Calculated properties

When Cu7Ge [Fm-3m, #225] is calculated with r2SCAN meta-GGA, the energy above hull is 11 meV/atom, the cohesive energy is 3.88 eV/atom, the states at Fermi level is 0.23 per eV per atom, the unenhanced Sommerfeld coefficient is 4.40 mJ/(mol K²) and the density is 9.05 g/cm³.

When Sn4Ca3 [Immm, #71] is calculated with r2SCAN meta-GGA, the energy above hull is 98 meV/atom, the cohesive energy is 3.32 eV/atom, the states at Fermi level is 0.38 per eV per atom, the unenhanced Sommerfeld coefficient is 6.37 mJ/(mol K²), the density is 4.61 g/cm³ and the formation energy with spin-orbit coupling is -0.567 eV/atom.

When RhVZr2 [P4/mmm, #123] is calculated with r2SCAN meta-GGA, the energy above hull is 4 meV/atom, the cohesive energy is 5.83 eV/atom, the states at Fermi level is 0.88 per eV per atom, the unenhanced Sommerfeld coefficient is 8.28 mJ/(mol K²) and the density is 7.64 g/cm³.

We ran r2SCAN meta-GGA on Fe3Rh2Ir6 [P-1] and found that its energy above hull is 48 meV/atom, its cohesive energy is 6.23 eV/atom, its states at Fermi level is 0.78 per eV per atom, its unenhanced Sommerfeld coefficient is 20.2 mJ/(mol K²), its density is 16.87 g/cm³ and its formation energy with spin-orbit coupling is -0.093 eV/atom.

We ran r2SCAN meta-GGA on La4Sr [I4/mmm, #139] and found that its energy above hull is 29 meV/atom, its cohesive energy is 3.48 eV/atom, its states at Fermi level is 1.07 per eV per atom, its unenhanced Sommerfeld coefficient is 12.65 mJ/(mol K²) and its density is 5.10 g/cm³.

We ran r2SCAN meta-GGA on Ag2RhCa8 [C2/m, #12] and found that its energy above hull is 57 meV/atom, its cohesive energy is 2.72 eV/atom, its states at Fermi level is 0.76 per eV per atom, its unenhanced Sommerfeld coefficient is 19.6 mJ/(mol K²) and its density is 2.86 g/cm³.

When Zn5Pt [Cmmm, #65] is calculated with r2SCAN meta-GGA, the energy above hull is 55 meV/atom, the cohesive energy is 2.44 eV/atom, the states at Fermi level is 0.24 per eV per atom, the unenhanced Sommerfeld coefficient is 3.36 mJ/(mol K²), the density is 10.35 g/cm³ and the formation energy with spin-orbit coupling is -0.258 eV/atom.

When Ru5Nb4Mg [P4/mmm, #123] is calculated with r2SCAN meta-GGA, the energy above hull is 52 meV/atom, the cohesive energy is 6.19 eV/atom, the states at Fermi level is 0.76 per eV per atom, the unenhanced Sommerfeld coefficient is 17.9 mJ/(mol K²) and the density is 9.53 g/cm³.

When Mo4GdC4 [I4/m, #87] is calculated with r2SCAN meta-GGA, the energy above hull is 0.0 meV/atom, the cohesive energy is 6.59 eV/atom, the states at Fermi level is 0.51 per eV per atom, the unenhanced Sommerfeld coefficient is 10.89 mJ/(mol K²) and the density is 8.53 g/cm³.

When ZnCu2Mg2 [C2/c, #15] is calculated with r2SCAN meta-GGA, the energy above hull is 59 meV/atom, the cohesive energy is 2.65 eV/atom, the states at Fermi level is 0.29 per eV per atom, the unenhanced Sommerfeld coefficient is 3.35 mJ/(mol K²) and the density is 5.11 g/cm³.

We ran r2SCAN meta-GGA on ZrAsP [P4/nmm, #129] and found that its energy above hull is 42 meV/atom, its cohesive energy is 4.98 eV/atom, its states at Fermi level is 0.35 per eV per atom, its unenhanced Sommerfeld coefficient is 2.49 mJ/(mol K²) and its density is 6.10 g/cm³.

When Ni8Sc2P [Amm2, #38] is calculated with r2SCAN meta-GGA, the energy above hull is 36 meV/atom, the cohesive energy is 4.89 eV/atom, the states at Fermi level is 0.69 per eV per atom, the unenhanced Sommerfeld coefficient is 17.8 mJ/(mol K²) and the density is 7.01 g/cm³.

When Ir2Y5Ge [I4/mcm, #140] is calculated with r2SCAN meta-GGA, the energy above hull is 56 meV/atom, the cohesive energy is 5.65 eV/atom, the states at Fermi level is 0.90 per eV per atom, the unenhanced Sommerfeld coefficient is 16.96 mJ/(mol K²), the density is 7.74 g/cm³ and the formation energy with spin-orbit coupling is -0.802 eV/atom.

We ran r2SCAN+rVV10 on Ag4Br5F2 [C2/m] and found that its energy above hull is 8 meV/atom, its cohesive energy is 2.60 eV/atom, its states at Fermi level is 0.45 per eV per atom, its unenhanced Sommerfeld coefficient is 11.6 mJ/(mol K²) and its density is 5.68 g/cm³.

We ran r2SCAN meta-GGA on Y2Zn3In3 [Pmmm] and found that its energy above hull is 92 meV/atom, its cohesive energy is 2.88 eV/atom, its states at Fermi level is 0.42 per eV per atom, its unenhanced Sommerfeld coefficient is 8.00 mJ/(mol K²) and its density is 6.93 g/cm³.

We ran r2SCAN meta-GGA on AlTa3 [Cmcm, #63] and found that its energy above hull is 38 meV/atom, its cohesive energy is 7.06 eV/atom, its states at Fermi level is 0.40 per eV per atom, its unenhanced Sommerfeld coefficient is 3.76 mJ/(mol K²), its density is 13.64 g/cm³ and its formation energy with spin-orbit coupling is -0.199 eV/atom. In the lab, AlTa3 (phase not stated) shows a formation enthalpy of -0.0964 eV/atom (298 K, Knudsen effusion mass spectrometry).

When Ga2Pd2MgLa [P-3m1, #164] is calculated with r2SCAN meta-GGA, the energy above hull is 24 meV/atom, the cohesive energy is 4.04 eV/atom, the states at Fermi level is 0.47 per eV per atom, the unenhanced Sommerfeld coefficient is 6.60 mJ/(mol K²) and the density is 7.23 g/cm³.

When MoTa2Hf [P4/mmm, #123] is calculated with r2SCAN meta-GGA, the energy above hull is 91 meV/atom, the cohesive energy is 7.00 eV/atom, the states at Fermi level is 1.21 per eV per atom, the unenhanced Sommerfeld coefficient is 11.36 mJ/(mol K²), the density is 14.39 g/cm³ and the formation energy with spin-orbit coupling is -0.033 eV/atom.

When LaCoB [P4/nmm] is calculated with r2SCAN+rVV10, the energy above hull is 0.0 meV/atom, the cohesive energy is 5.54 eV/atom, the states at Fermi level is 0.51 per eV per atom, the unenhanced Sommerfeld coefficient is 3.57 mJ/(mol K²) and the density is 6.51 g/cm³.

We ran r2SCAN meta-GGA on PtMn3 [I4/mmm, #139] and found that its energy above hull is 0.0 meV/atom, its cohesive energy is 4.32 eV/atom, its states at Fermi level is 0.39 per eV per atom, its unenhanced Sommerfeld coefficient is 3.64 mJ/(mol K²), its density is 10.23 g/cm³ and its formation energy with spin-orbit coupling is -0.473 eV/atom.

We ran r2SCAN meta-GGA on MnCeBaN4 [P2_1/m, #11] and found that its energy above hull is 93 meV/atom, its cohesive energy is 5.01 eV/atom, its states at Fermi level is 0.29 per eV per atom, its unenhanced Sommerfeld coefficient is 4.76 mJ/(mol K²) and its density is 5.68 g/cm³.

We ran r2SCAN meta-GGA on Sc2AgSi2 [P4/mbm] and found that its energy above hull is 34 meV/atom, its cohesive energy is 4.71 eV/atom, its states at Fermi level is 0.51 per eV per atom, its unenhanced Sommerfeld coefficient is 6.00 mJ/(mol K²) and its density is 4.74 g/cm³.

When Rh2MnTi [P4/mmm, #123] is calculated with r2SCAN meta-GGA, the energy above hull is 7 meV/atom, the cohesive energy is 5.45 eV/atom, the states at Fermi level is 0.21 per eV per atom, the unenhanced Sommerfeld coefficient is 1.96 mJ/(mol K²) and the density is 8.85 g/cm³.

We ran r2SCAN meta-GGA on Zn2Eu [Imma, #74] and found that its energy above hull is 0.0 meV/atom, its cohesive energy is 2.03 eV/atom, its states at Fermi level is 0.72 per eV per atom, its unenhanced Sommerfeld coefficient is 5.07 mJ/(mol K²) and its density is 7.25 g/cm³.

When ScTi5N6 [C2/m] is calculated with r2SCAN meta-GGA, the energy above hull is 9 meV/atom, the cohesive energy is 6.66 eV/atom, the states at Fermi level is 0.36 per eV per atom, the unenhanced Sommerfeld coefficient is 10.2 mJ/(mol K²) and the density is 5.23 g/cm³.

When CaZn2Al [Cmcm] is calculated with r2SCAN meta-GGA, the energy above hull is 39 meV/atom, the cohesive energy is 2.45 eV/atom, the states at Fermi level is 0.35 per eV per atom, the unenhanced Sommerfeld coefficient is 3.36 mJ/(mol K²) and the density is 4.25 g/cm³.

When RuMg5 [C2/m, #12] is calculated with r2SCAN meta-GGA, the energy above hull is 54 meV/atom, the cohesive energy is 2.48 eV/atom, the states at Fermi level is 0.41 per eV per atom, the unenhanced Sommerfeld coefficient is 5.88 mJ/(mol K²) and the density is 3.19 g/cm³.

We ran r2SCAN meta-GGA on Pd2TaMg [P4/mmm, #123] and found that its energy above hull is 70 meV/atom, its cohesive energy is 4.94 eV/atom, its states at Fermi level is 0.49 per eV per atom, its unenhanced Sommerfeld coefficient is 4.64 mJ/(mol K²), its density is 10.98 g/cm³ and its formation energy with spin-orbit coupling is -0.472 eV/atom.

We ran r2SCAN meta-GGA on Ti2Co6B [Fm-3m] and found that its energy above hull is 50 meV/atom, its cohesive energy is 5.15 eV/atom, its states at Fermi level is 0.25 per eV per atom, its unenhanced Sommerfeld coefficient is 5.31 mJ/(mol K²) and its density is 7.89 g/cm³.

When Zn2Pd8Si [Immm, #71] is calculated with r2SCAN meta-GGA, the energy above hull is 64 meV/atom, the cohesive energy is 4.10 eV/atom, the states at Fermi level is 0.31 per eV per atom, the unenhanced Sommerfeld coefficient is 7.9 mJ/(mol K²) and the density is 10.32 g/cm³.

When Zr4BaTe8 [R-3m, #166] is calculated with r2SCAN+rVV10, the energy above hull is 39 meV/atom, the cohesive energy is 4.74 eV/atom, the states at Fermi level is 0.38 per eV per atom, the unenhanced Sommerfeld coefficient is 11.6 mJ/(mol K²), the density is 5.43 g/cm³ and the formation energy with spin-orbit coupling is -1.185 eV/atom.

When Al9Co2La [I4_1/amd, #141] is calculated with r2SCAN meta-GGA, the energy above hull is 31 meV/atom, the cohesive energy is 4.20 eV/atom, the states at Fermi level is 0.46 per eV per atom, the unenhanced Sommerfeld coefficient is 13.0 mJ/(mol K²) and the density is 4.35 g/cm³.